## GdKTe4 (P4/nbm), temp. 300 K
r²SCAN+rVV10 results
ω at 50% κ_ph accumulation: 37 cm-1
ω at 90% κ_ph accumulation: 82 cm-1

## AmOBr (P4/nmm), temp. 300 K
r²SCAN+rVV10 results
ω at 50% κ_ph accumulation: 56 cm-1
ω at 90% κ_ph accumulation: 332 cm-1

## Fe2BaO4 (Cmc21), temp. 600 K
r²SCAN+U results
ω at 50% κ_ph accumulation: 41 cm-1
ω at 90% κ_ph accumulation: 162 cm-1

## Ti2V4O9 (P-3c1), at 600 K
r²SCAN+U results
ω at 50% κ_ph accumulation: 89 cm-1
ω at 90% κ_ph accumulation: 238 cm-1

## MnAsSe4 (C2/m), temp. 300 K
r²SCAN+rVV10 results
ω at 50% κ_ph accumulation: 55 cm-1
ω at 90% κ_ph accumulation: 115 cm-1

## Mg2CaS3 (P-3m1), temp. 600 K
DFT-r2SCAN results
ω at 50% κ_ph accumulation: 121 cm-1
ω at 90% κ_ph accumulation: 244 cm-1

## α-OsP4 (P21/c), at 600 K
DFT-r2SCAN results
ω at 50% κ_ph accumulation: 70 cm-1
ω at 90% κ_ph accumulation: 161 cm-1

## ZnCdMg2Se4 (I-42m), temp. 300 K
r²SCAN+rVV10 results
ω at 50% κ_ph accumulation: 34 cm-1
ω at 90% κ_ph accumulation: 96 cm-1

## SrV3O7 (Pnma), at 600 K
r²SCAN+U results
ω at 50% κ_ph accumulation: 79 cm-1
ω at 90% κ_ph accumulation: 561 cm-1

## CoSbAsO6 (P-31c), temp. 300 K
r²SCAN+U results
ω at 50% κ_ph accumulation: 81 cm-1
ω at 90% κ_ph accumulation: 226 cm-1

## MgCuP2O7 (P-1), temp. 300 K
DFT-r2SCAN results
ω at 50% κ_ph accumulation: 69 cm-1
ω at 90% κ_ph accumulation: 225 cm-1

## orthorhombic Ba2SiO4 (Pnma), temp. 300 K
DFT-r2SCAN results
ω at 50% κ_ph accumulation: 47 cm-1
ω at 90% κ_ph accumulation: 241 cm-1

## W2N (P63/mmc), at 300 K
DFT-r2SCAN results
ω at 50% κ_ph accumulation: 134 cm-1
ω at 90% κ_ph accumulation: 185 cm-1

## inverse spinel Fe2CuO4 (Imma), temp. 600 K
r²SCAN+U results
ω at 50% κ_ph accumulation: 73 cm-1
ω at 90% κ_ph accumulation: 204 cm-1

## CrNiF6 (R-3), temp. 300 K
r²SCAN+U results
ω at 50% κ_ph accumulation: 71 cm-1
ω at 90% κ_ph accumulation: 174 cm-1

## MnPd3O8 (R-3m), at 300 K
DFT-r2SCAN results
ω at 50% κ_ph accumulation: 85 cm-1
ω at 90% κ_ph accumulation: 219 cm-1

## NiC2N4H2 (Pnnm), at 300 K
DFT-r2SCAN results
ω at 50% κ_ph accumulation: 75 cm-1
ω at 90% κ_ph accumulation: 182 cm-1

## InFeMgO4 (Imma), temp. 600 K
r²SCAN+U results
ω at 50% κ_ph accumulation: 66 cm-1
ω at 90% κ_ph accumulation: 188 cm-1

## VCu2KS4 (Ama2), temp. 300 K
DFT-r2SCAN results
ω at 50% κ_ph accumulation: 37 cm-1
ω at 90% κ_ph accumulation: 132 cm-1

## Sn3Zn2O8 (C2/m), temp. 600 K
DFT-r2SCAN results
ω at 50% κ_ph accumulation: 57 cm-1
ω at 90% κ_ph accumulation: 134 cm-1

## In2AlCrO6 (R3), at 300 K
r²SCAN+U results
ω at 50% κ_ph accumulation: 71 cm-1
ω at 90% κ_ph accumulation: 132 cm-1

## NiMg2O3 (Immm), temp. 300 K
r²SCAN+U results
ω at 50% κ_ph accumulation: 85 cm-1
ω at 90% κ_ph accumulation: 316 cm-1

## Mo3Y2O12 (Pba2), temp. 300 K
DFT-r2SCAN results
ω at 50% κ_ph accumulation: 33 cm-1

## Ca2SrS3 (P-3m1), temp. 600 K
DFT-r2SCAN results
ω at 50% κ_ph accumulation: 86 cm-1
ω at 90% κ_ph accumulation: 175 cm-1

## GeNb2O6 (R3m), temp. 300 K
DFT-r2SCAN results
ω at 50% κ_ph accumulation: 44 cm-1
ω at 90% κ_ph accumulation: 158 cm-1

## Mn2ZrGe4O12 (P4/nbm), at 600 K
r²SCAN+U results
ω at 50% κ_ph accumulation: 57 cm-1
ω at 90% κ_ph accumulation: 267 cm-1

## AlBiO3 (R-3), temp. 600 K
r²SCAN+rVV10 results
ω at 50% κ_ph accumulation: 45 cm-1
ω at 90% κ_ph accumulation: 302 cm-1

## SrCa2O3 (P-3m1), at 600 K
DFT-r2SCAN results
ω at 50% κ_ph accumulation: 87 cm-1
ω at 90% κ_ph accumulation: 249 cm-1

## SrCaY4S8 (R3m), at 600 K
r²SCAN+rVV10 results
ω at 50% κ_ph accumulation: 39 cm-1
ω at 90% κ_ph accumulation: 113 cm-1

## Ta2NiMg2O8 (C2/c), temp. 300 K
r²SCAN+U results
ω at 50% κ_ph accumulation: 58 cm-1
ω at 90% κ_ph accumulation: 248 cm-1

## Mn2GeSe4 (I-42m), temp. 300 K
r²SCAN+rVV10 results
ω at 50% κ_ph accumulation: 33 cm-1
ω at 90% κ_ph accumulation: 79 cm-1

## WScN3 (P21/m), temp. 300 K
DFT-r2SCAN results
ω at 50% κ_ph accumulation: 61 cm-1
ω at 90% κ_ph accumulation: 170 cm-1